| Formula | Symmetry | Functional | Remark | Result |
|---|---|---|---|---|
| Mn2Fe5 | #2 | r²SCAN | - | stiffness coefficient c45 -8.5 GPa; stiffness coefficient c46 -1.8 GPa; stiffness coefficient c56 15.5 GPa |
| NbB2 | I41/amd | r²SCAN | - | stiffness coefficient c11 530 GPa; stiffness coefficient c12 191 GPa; stiffness coefficient c13 159 GPa; stiffness coefficient c33 631 GPa; stiffness coefficient c44 216 GPa; stiffness coefficient c66 241 GPa |
| Ti5AgGa3 | P63/mcm | r²SCAN | - | stiffness coefficient c11 223 GPa; stiffness coefficient c12 99.0 GPa; stiffness coefficient c13 49.3 GPa; stiffness coefficient c33 256 GPa; stiffness coefficient c44 57.1 GPa |
| BaTa2O6 | C2/m | r²SCAN | - | stiffness coefficient c46 14.2 GPa |
| Y3NiIr2Al3 | P-62m | r²SCAN | - | stiffness coefficient c11 152 GPa; stiffness coefficient c12 91.8 GPa; stiffness coefficient c13 109 GPa; stiffness coefficient c33 154 GPa; stiffness coefficient c44 60.3 GPa |
| CuZnPdO4 | #74 | r²SCAN | - | stiffness coefficient c11 249 GPa; stiffness coefficient c12 107 GPa; stiffness coefficient c13 136 GPa; stiffness coefficient c22 301 GPa; stiffness coefficient c23 134 GPa; stiffness coefficient c33 220 GPa |
| Y3RuZn2 | Cmmm | r²SCAN | - | stiffness coefficient c11 132 GPa; stiffness coefficient c12 48.9 GPa; stiffness coefficient c13 56.5 GPa; stiffness coefficient c22 137 GPa; stiffness coefficient c23 57.4 GPa; stiffness coefficient c33 106 GPa |
| Ni9AlB8 | #63 | r²SCAN | - | stiffness coefficient c11 429 GPa; stiffness coefficient c12 176 GPa; stiffness coefficient c13 166 GPa; stiffness coefficient c22 366 GPa; stiffness coefficient c23 213 GPa; stiffness coefficient c33 384 GPa |
| chalcopyrite LiInSe2 | - | r²SCAN+rVV10 | - | stiffness coefficient c11 45.3 GPa; stiffness coefficient c12 28.0 GPa; stiffness coefficient c13 32.0 GPa; stiffness coefficient c33 51.5 GPa; stiffness coefficient c44 22.6 GPa; stiffness coefficient c66 19.4 GPa |
| KTlGeSe2S | C2/m | r²SCAN+rVV10 | - | stiffness coefficient c11 34.9 GPa; stiffness coefficient c12 3.3 GPa; stiffness coefficient c13 16.2 GPa; stiffness coefficient c22 51.7 GPa; stiffness coefficient c23 6.3 GPa; stiffness coefficient c33 45.6 GPa |
| AgZn3(CO3)4 | #5 | r²SCAN and HSE06 | - | stiffness coefficient c46 -14.4 GPa |
| Ba2SiTe2Se2 | #11 | r²SCAN+rVV10 | - | stiffness coefficient c44 19.2 GPa; stiffness coefficient c55 21.0 GPa; stiffness coefficient c66 11.9 GPa; stiffness coefficient c15 -13.1 GPa; stiffness coefficient c25 0.3 GPa; stiffness coefficient c35 6.7 GPa |
| MnIn2CrO6 | P1 | r²SCAN+U | - | stiffness coefficient c45 -4.4 GPa; stiffness coefficient c46 -5.5 GPa; stiffness coefficient c56 -7.1 GPa |
| AgNb2F12 | #2 | r²SCAN+rVV10 | - | stiffness coefficient c44 11.6 GPa; stiffness coefficient c55 17.1 GPa; stiffness coefficient c66 5.0 GPa; stiffness coefficient c14 -2.6 GPa; stiffness coefficient c15 -3.3 GPa; stiffness coefficient c16 0.6 GPa |
| La8PtP3Te4 | #166 | r²SCAN+rVV10 | - | stiffness coefficient c11 111 GPa; stiffness coefficient c12 38.6 GPa; stiffness coefficient c13 48.5 GPa; stiffness coefficient c33 98.9 GPa; stiffness coefficient c44 48.4 GPa; stiffness coefficient c14 -17.7 GPa |
| Sc3Rh4Ga2 | #164 | r²SCAN | - | stiffness coefficient c11 238 GPa; stiffness coefficient c12 119 GPa; stiffness coefficient c13 87.8 GPa; stiffness coefficient c33 220 GPa; stiffness coefficient c44 67.5 GPa; stiffness coefficient c14 -12.9 GPa |
| Ho4O4(BO3)Cl | #14 | r²SCAN | - | stiffness coefficient c11 207 GPa; stiffness coefficient c12 91.4 GPa; stiffness coefficient c13 72.3 GPa; stiffness coefficient c22 222 GPa; stiffness coefficient c23 106 GPa; stiffness coefficient c33 208 GPa |
| Sc3Ni2In3 | #189 | r²SCAN | - | stiffness coefficient c11 160 GPa; stiffness coefficient c12 71.9 GPa; stiffness coefficient c13 63.6 GPa; stiffness coefficient c33 125 GPa; stiffness coefficient c44 57.4 GPa |
| Cu6TaNbSe8 | F-43m | r²SCAN | - | stiffness coefficient c11 81.3 GPa; stiffness coefficient c12 16.4 GPa; stiffness coefficient c44 20.5 GPa |
| AgAu2Al2 | #2 | r²SCAN | - | stiffness coefficient c44 49.5 GPa; stiffness coefficient c55 43.8 GPa; stiffness coefficient c66 33.8 GPa; stiffness coefficient c14 -6.0 GPa; stiffness coefficient c15 17.4 GPa; stiffness coefficient c16 18.3 GPa |
| YGaSi | #74 | r²SCAN | - | stiffness coefficient c44 68.0 GPa; stiffness coefficient c55 61.9 GPa; stiffness coefficient c66 60.4 GPa |
| ZnGa2Al | #123 | r²SCAN | elastically unstable | stiffness coefficient c11 91.5 GPa; stiffness coefficient c12 64.9 GPa; stiffness coefficient c13 56.9 GPa; stiffness coefficient c33 106 GPa; stiffness coefficient c44 -12.8 GPa; stiffness coefficient c66 9.9 GPa |
| AgMgCo2F8 | Amm2 | r²SCAN+U | - | stiffness coefficient c11 179 GPa; stiffness coefficient c12 77.1 GPa; stiffness coefficient c13 91.0 GPa; stiffness coefficient c22 194 GPa; stiffness coefficient c23 25.5 GPa; stiffness coefficient c33 205 GPa |
| NiP4O11 | #2 | r²SCAN+U | - | stiffness coefficient c11 103 GPa; stiffness coefficient c12 4.7 GPa; stiffness coefficient c13 13.6 GPa; stiffness coefficient c22 104 GPa; stiffness coefficient c23 18.5 GPa; stiffness coefficient c33 90.0 GPa |
| U2SiO8·2H2O | #70 | r²SCAN | - | stiffness coefficient c44 29.0 GPa; stiffness coefficient c55 20.1 GPa; stiffness coefficient c66 43.4 GPa |
| Ti4AlGeN2 | #187 | r²SCAN | - | stiffness coefficient c11 314 GPa; stiffness coefficient c12 86.9 GPa; stiffness coefficient c13 113 GPa; stiffness coefficient c33 320 GPa; stiffness coefficient c44 136 GPa |
| NpCu4Al8 | #139 | r²SCAN | - | stiffness coefficient c11 222 GPa; stiffness coefficient c12 67.1 GPa; stiffness coefficient c13 59.7 GPa; stiffness coefficient c33 216 GPa; stiffness coefficient c44 74.7 GPa; stiffness coefficient c66 84.8 GPa |
| BaAg2SiTe2Se2 | #5 | r²SCAN+rVV10 | - | stiffness coefficient c44 16.3 GPa; stiffness coefficient c55 17.3 GPa; stiffness coefficient c66 16.6 GPa; stiffness coefficient c15 -10.6 GPa; stiffness coefficient c25 -7.6 GPa; stiffness coefficient c35 -12.9 GPa |
| BiNiIn2S6 | #11 | r²SCAN+rVV10 | - | stiffness coefficient c46 1.1 GPa |
| SmNiGe3 | #65 | r²SCAN | - | stiffness coefficient c11 196 GPa; stiffness coefficient c12 62.0 GPa; stiffness coefficient c13 47.9 GPa; stiffness coefficient c22 258 GPa; stiffness coefficient c23 52.4 GPa; stiffness coefficient c33 181 GPa |
| ScHf3 | Imm2 | r²SCAN | - | stiffness coefficient c44 60.4 GPa; stiffness coefficient c55 59.8 GPa; stiffness coefficient c66 59.6 GPa |
| Bi2CuF12 | #2 | r²SCAN+rVV10 | - | stiffness coefficient c45 4.4 GPa; stiffness coefficient c46 2.1 GPa; stiffness coefficient c56 -3.4 GPa |